First-principles data

## CoMnB$_{2}$ (space group P2$_{1}$/m, monoclinic)
DFT-r2SCAN results
unit cell volume: 64.24 Å³
number of formula units Z: 2

## WMgSr$_{2}$O$_{6}$ (space group I4/m, tetragonal)
DFT-PBEsol results
unit cell volume: 248.7 Å³
number of formula units Z: 2

## In$_{2}$ZnLi (space group R$\bar{3}$m, rhombohedral)
DFT-r2SCAN results
unit cell volume (hexagonal axes): 249.3 Å³
number of formula units Z: 3

## MgGeP2 (space group P-4m2)
PET-OMat-S (machine-learned potential) results
unit cell volume: 90.15 Å³
number of atoms in the cell: 4

## Al$_{3}$Ni$_{4}$La$_{2}$Si (space group P$\bar{4}$m2, tetragonal)
PET-OMat-S (machine-learned potential) results
unit cell volume (10 atoms): 173.0 Å³

## ZrNb3Mo2N6 (space group P3m1)
PET-OMAD-S (machine-learned potential) results
unit cell volume: 127.0 Å³
number of atoms in the cell: 12

## PbSn4SeTe4 (space group I4/mmm)
DFT-HSE06 results
unit cell volume (20 atoms): 631.5 Å³

## Ru$_{4}$Ta$_{3}$ (space group Pnma, orthorhombic)
DFT-r2SCAN results
unit cell volume: 434.6 Å³
number of formula units Z: 4

## ZnRuHf$_{2}$ (space group Fm$\bar{3}$m, cubic)
r²SCAN+D3(BJ)+SOC results
unit cell volume: 274.6 Å³
number of formula units Z: 4

## NaBiHf2O6 (space group Fm-3m)
DFT-PBEsol results
unit cell volume (Z = 4): 537.3 Å³
volume per atom: 13.43 Å³

## MnFeGa (space group Pnma)
DFT-r2SCAN results
unit cell volume (12 atoms): 158.4 Å³
volume per atom: 13.20 Å³

## CoGe$_{4}$As$_{2}$ (space group P$\bar{3}$m1, trigonal)
DFT-r2SCAN results
unit cell volume: 125.4 Å³
number of atoms in the cell: 7

## HoN (space group Fm-3m)
DFT-PBEsol results
unit cell volume (Z = 4): 109.2 Å³
volume per atom: 13.65 Å³

## AlAgSe$_{2}$ (space group P$\bar{4}$m2, tetragonal)
B1WC results
unit cell volume: 95.67 Å³
number of formula units Z: 1

## SnBeP$_{2}$ (space group Pna2$_{1}$, orthorhombic)
r²SCAN+rVV10 results
unit cell volume: 314.9 Å³
number of atoms in the cell: 16

## K$_{2}$S (space group Pnma, orthorhombic)
DFT-PBEsol results
unit cell volume: 358.7 Å³
number of atoms in the cell: 12

## CaPt2ZnGe (space group P4/nmm)
PET-OMat-S (machine-learned potential) results
unit cell volume (Z = 2): 188.8 Å³

## Sn$_{3}$CdSr$_{2}$ (space group Cm, monoclinic)
DFT-PBEsol results
unit cell volume (12 atoms): 349.0 Å³

## Al$_{3}$CuLa (space group I4mm, tetragonal)
rev-vdW-DF2 results
unit cell volume: 195.6 Å³
number of formula units Z: 2

## PdCs$_{2}$Se$_{8}$ (space group I4$_{1}$/acd, tetragonal)
optB88-vdW results
unit cell volume (Z = 8): 2937 Å³
volume per atom: 33.37 Å³

## ordered PbSnTe$_{1.5}$Se$_{0.5}$ (space group Cm, monoclinic)
rev-vdW-DF2 results
unit cell volume (32 atoms): 1020 Å³
volume per atom: 31.86 Å³

## matlockite-type BaFBr (space group P4/nmm, tetragonal)
PBEsol+D3 results
unit cell volume: 145.9 Å³
number of atoms in the cell: 6

## LaPd9Zn3 (space group C2/m)
DFT-r2SCAN results
unit cell volume (26 atoms): 416.0 Å³
volume per atom: 16.00 Å³

## ordered In$_{0.4}$Al$_{0.6}$N (space group R$\bar{3}$m, rhombohedral)
PET-OMAD-S (machine-learned potential) results
unit cell volume (hexagonal axes, 30 atoms): 298.8 Å³
volume per atom: 9.959 Å³